Calculated properties

tetragonal TiNb2Sn (P42/mmc, no. 131) by PBE → density 7.87 g/cm³, energy above competing phases 16 meV/atom, cohesive energy 5.81 eV/atom, states at Fermi level 1.86 per eV per atom
trigonal MnVTe2 (P-3m1, no. 164) by r²SCAN → density 6.32 g/cm³, cohesive energy 3.70 eV/atom
monoclinic Ca3Ga2N4 (C2/c, no. 15) by r²SCAN → density 4.27 g/cm³, energy above competing phases -36 meV/atom, cohesive energy 4.39 eV/atom [experiment: density 4.211 g/cm³ (α, monoclinic, X-ray density)]
cubic Ir4Zn3Ge (Im-3m, no. 229) by r²SCAN → density 15.83 g/cm³, cohesive energy 4.83 eV/atom, states at Fermi level 0.238 per eV per atom
NpAsTe (P4/nmm) by PBE → density 9.58 g/cm³, energy above competing phases 21 meV/atom, cohesive energy 4.18 eV/atom, states at Fermi level 2.02 per eV per atom
hexagonal HfNiGa (P-62m, no. 189) by r²SCAN → density 11.20 g/cm³, energy above competing phases -64 meV/atom, cohesive energy 5.29 eV/atom, states at Fermi level 0.25 per eV per atom
H3AsO3 (R-3) by r2SCAN+rVV10 → density 2.93 g/cm³, energy above competing phases 40 meV/atom, cohesive energy 3.77 eV/atom
orthorhombic BaLaBiSeS3 (Pnma, no. 62) by r²SCAN → density 5.60 g/cm³, energy above competing phases -24 meV/atom, cohesive energy 4.61 eV/atom
cubic LiMnAuAl (F-43m, no. 216) by r²SCAN → density 7.94 g/cm³, cohesive energy 3.40 eV/atom, states at Fermi level 0.158 per eV per atom
La2NiO4 (P4/nmm) by r2SCAN+U → density 6.70 g/cm³, energy above competing phases 28 meV/atom [experiment: La2NiO4 (Fmmm): density 7.02 g/cm³ (powder, 298 K, from literature cell parameters, X-ray density)]
tetragonal TlAuGe2Br4 (I4/mcm, no. 140) by r2SCAN+rVV10 → density 6.53 g/cm³, cohesive energy 2.95 eV/atom, states at Fermi level 0.011 per eV per atom
trigonal LaMnRuO6 (P312, no. 149) by r²SCAN → density 5.63 g/cm³, cohesive energy 5.61 eV/atom